Computed values

Formula  Space group  Case  Functional  Result
BaSn₃O₄  P6̄2c  negative charge carriers (e⁻)  HSE06+SOC  Seebeck coefficient at 300 K (doping 1e+18 per cm³) -426 μV/K; Seebeck coefficient at 300 K (doping 1e+19 per cm³) -237 μV/K; Seebeck coefficient at 300 K (doping 1e+20 per cm³) -110 μV/K; Seebeck coefficient at 300 K (doping 1e+21 per cm³) -61 μV/K
ScNi2Rh  P4/mmm  -  DFT-r2SCAN  wavelength (dip in reflectance) 700 nm; reflectance (dip in reflectance) 52 %
Sc₃Zn₂Ga  P4/mmm  -  DFT-r2SCAN  volume 18.5 Å³ per atom
Cu(C₄H₄N₂)(SCN)  P2₁  -  r²SCAN+rVV10  nearest neighbours (C–H) 1.08 Å; nearest neighbours (C–N) 1.17 Å; nearest neighbours (N–N) 1.34 Å; nearest neighbours (C–S) 1.64 Å; nearest neighbours (Cu–N) 1.88 Å
film of PtGeSe(010) on SrCuAs(101̄0)  -  -  r²SCAN+rVV10  work of separation 1.05 J/m²; shortest distance across 2.37 Å; interface dipole 1.45 eV
YHSe  P6̄m2  negative charge carriers (e⁻)  HSE06+SOC  highest power factor over relaxation time (with a coefficient of at least 100 microvolt per K, 300 K) 2.4 ×10¹⁰ W/(m K² s); highest power factor over relaxation time (with a coefficient of at least 100 microvolt per K, 600 K) 6.9 ×10¹⁰ W/(m K² s)
CaIrVO₆  C2/c  -  DFT-r2SCAN  Curie Weiss temperature -40 K
Bi₄Cu₃V₂O₁₄  P1̄  -  DFT-r2SCAN  elastic constant (C44) 43.6 GPa; elastic constant (C55) 32.4 GPa; elastic constant (C66) 22.0 GPa; elastic constant (C14) -0.9 GPa; elastic constant (C15) 14.1 GPa; elastic constant (C16) 5.9 GPa
InHgGaF₆  P312  -  SOGGA11-X  onset of strong absorption (10 per μm) 4.126 eV; reflectance at 589 nm 6.474 %; refractive index at 589 nm 1.683; extinction coefficient at 589 nm 0.000; refractive index at 193 nm 1.763; extinction coefficient at 193 nm 0.016
Sc₄RhZn₃  P4/mmm  -  DFT-r2SCAN  absorption of a small sphere in water (400 to 700 nm) 19 μm²/μm³; absorption of a small sphere in water (700 to 1350 nm) 7.9 μm²/μm³
MgSiPAs  -  (010)-oriented film, film thickness ca. 8 Å, Miller indices {110} in the underlying tetragonal lattice, Bi substitution at the outermost As positions  DFT-PBEsol  mean distance to the nearest neighbour 2.370 Å; height between the outermost atoms 7.845 Å; distance from a replaced site to the nearest atom of the rest of the film 2.538 Å
Hf₃TcRu₂  P4/mmm  -  DFT-r2SCAN  colour CIELAB (L*) 76; colour CIELAB (a*) 2; colour CIELAB (b*) 1; colour CIELAB (C*) 2